r2SCAN+D3(BJ) run on monoclinic ordered Ti0.5Hf0.5PtSe4 (#10) finished: volume of the conventional unit cell = 274.3 Å³, number of atoms in the cell = 12
PBEsol run on orthorhombic Mo5NbW (#42) finished: volume of the conventional unit cell (Z = 4) = 437.5 Å³
r2SCAN run on tetragonal CoNdSb2 (#129) finished: volume of the conventional unit cell (8 atoms) = 189.8 Å³
r2SCAN run on monoclinic Br6Hg4O5Sb4 (#14) finished: volume of the conventional unit cell = 1096 Å³, number of formula units Z = 2
r2SCAN+rVV10 run on hexagonal HIMgS (#186) finished: volume of the conventional unit cell = 181.7 Å³, number of atoms in the cell = 8
PET-OMat-S (machine-learned potential) run on tetragonal CoP2U (#139) finished: volume of the conventional unit cell = 247.7 Å³, number of atoms in the cell = 16
HSE06 run on monoclinic ordered Pb2SnS1.5Se1.5 (#12) finished: volume of the conventional unit cell = 656.1 Å³, number of atoms in the cell = 24, volume per atom = 27.34 Å³
PBEsol run on trigonal AlGa4InP6 (#156) finished: volume of the conventional unit cell = 252.0 Å³, number of formula units Z = 1
PBEsol run on cubic CsO12W4 (#216) finished: volume of the conventional unit cell (68 atoms) = 1091 Å³, volume per atom = 16.04 Å³
r2SCAN run on tetragonal BeNSbTh (#129) finished: volume of the conventional unit cell = 158.3 Å³, number of atoms in the cell = 8
PBEsol run on tetragonal O2PbSeZr (#123) finished: volume of the conventional unit cell (5 atoms) = 92.83 Å³
PET-OMAD-S (machine-learned potential) run on Mo2ZnC (R3m) finished: volume of the conventional unit cell (hexagonal axes) = 155.3 Å³, number of atoms in the cell = 12, volume per atom = 12.94 Å³
r2SCAN run on Y2Sc3 (R-3m) finished: volume of the conventional unit cell (hexagonal axes, Z = 3) = 429.8 Å³, volume per atom = 28.65 Å³
PET-OMat-S (machine-learned potential) run on monoclinic InO4Ru (#14) finished: volume of the conventional unit cell (12 atoms) = 144.7 Å³
PBEsol run on VCu3Ru5 (Imm2) finished: volume of the conventional unit cell = 228.6 Å³, number of atoms in the cell = 18, volume per atom = 12.70 Å³
r2SCAN run on orthorhombic Cr3F8 (#71) finished: volume of the conventional unit cell (Z = 2) = 281.2 Å³
PBE+D3(BJ) run on hexagonal Mo3ReS8 (#187) finished: volume of the conventional unit cell = 205.6 Å³, number of formula units Z = 1
LDA run on SrSb (Fm-3m) finished: volume of the conventional unit cell (8 atoms) = 279.2 Å³, volume per atom = 34.90 Å³
PBEsol run on tetragonal Ag4AlZn5 (#123) finished: volume of the conventional unit cell (Z = 1) = 152.6 Å³
PET-OMat-S (machine-learned potential) run on hexagonal LaPPd (#194) finished: volume of the conventional unit cell = 127.1 Å³, number of formula units Z = 2
r2SCAN run on orthorhombic TaW3 (#71) finished: volume of the conventional unit cell = 130.6 Å³, number of formula units Z = 2
r2SCAN+U run on orthorhombic FeMgNiO9P2 (#62) finished: volume of the conventional unit cell (Z = 4) = 617.1 Å³, volume per atom = 11.02 Å³
PBEsol run on monoclinic Al3AsGa3P5 (#8) finished: volume of the conventional unit cell (24 atoms) = 496.4 Å³
r2SCAN run on monoclinic Ag2GeHgS2Te2 (#5) finished: volume of the conventional unit cell (16 atoms) = 433.7 Å³, volume per atom = 27.11 Å³